{"compound": "rhombohedral bismuth iodide", "method": "r²SCAN+D3", "unit-cell volume (hexagonal axes, Z = 6) [Å³]": 1046}
{"compound": "Ni2CoF6", "space_group": "P42/mnm", "method": "r2SCAN", "unit-cell volume (18 atoms) [Å³]": 202.0}